Simulation summary

| crystal | symmetry | system | theory | remark | result |
|---|---|---|---|---|---|
| ZnMo2O7 | P21, #4 | Co_Zn | r²SCAN with HSE06 band edges | - | (3+/2+) CTL below the CBM 4.80 eV; (2+/+) CTL above the VBM 0.68 eV; (2+/+) CTL below the CBM 4.17 eV; (+/0) CTL above the VBM 1.89 eV; (+/0) CTL below the CBM 2.96 eV |
| CsSm(CO3)2 | C2/c, #15 | N_O, 8f lattice site located at 0.09, 0.38, 0.1 | r²SCAN with HSE06 band edges | 4f levels left out | (+/0) CTL below the CBM 5.61 eV; (0/-) CTL above the VBM 2.74 eV; (0/-) CTL below the CBM 3.31 eV |
| BaWO4-II | - | K_Ba, site multiplicity 4, Wyckoff letter e, coordinates 0.5 0.56 0.85 | r²SCAN with HSE06 band edges | - | (+/0) CTL below the CBM 4.25 eV; (0/-) CTL above the VBM 1.15 eV; (0/-) CTL below the CBM 3.98 eV |
| Cd3BeTe4 | P-43m, #215 | V_Cd | DFT-HSE06 | further charges may be stable | (2+/0) CTL below the CBM 1.95 eV; (0/-) CTL above the VBM 0.65 eV; (0/-) CTL below the CBM 1.45 eV; (-/2-) CTL above the VBM 0.66 eV; (-/2-) CTL below the CBM 1.44 eV |
| CdGaAsS | R3m | Ga on Cd's site | r²SCAN with HSE06 band edges | - | (+/0) CTL below the CBM 0.01 eV |
| ordered W0.5Mo0.5S2 | Cmm2, #35 | Mo_i | DFT-HSE06 | - | (2+/+) CTL below the CBM 1.20 eV; (+/0) CTL above the VBM 1.06 eV; (+/0) CTL below the CBM 0.47 eV; (0/-) CTL above the VBM 1.49 eV; (0/-) CTL below the CBM 0.04 eV |